First-principles data

HSE06 gives O3TiV (R-3) an electronic band gap at the HSE06 level of 1.65 eV.
HSE06 gives Cs18Cu5O6Te6 (P1) an electronic band gap at the HSE06 level of 2.48 eV.
HSE06 gives K4MnN3 (C2/m) an electronic band gap at the HSE06 level of 0.00 eV.
HSE06 gives SrFeGaO4 (P2/m) an electronic band gap at the HSE06 level of 2.42 eV.
HSE06 predicts that Ag3S4Sb (R3c) has an electronic band gap at the HSE06 level of 1.18 eV.
HSE06 gives BiBr2Sb2 (C2/m) an electronic band gap at the HSE06 level of 0.35 eV.
HSE06 gives CaO6Sr3Ti (R-3c) an electronic band gap at the HSE06 level of 4.65 eV.
HSE06 gives FeMnO5P (C2/c) an electronic band gap at the HSE06 level of 1.11 eV.